formula  symmetry  system  functional  result
CsNa2AgCl4  Cmcm  -  r2SCAN+rVV10  splitting of the top two valence bands 0.00 eV
BaMnCoP2(100) surface  I-4m2  5.7 Å slab  PBEsol+DMFT  max. long-lived d moment (PM state) 3.258 μ_B; largest instantaneous d-shell moment m_inst 3.456 μ_B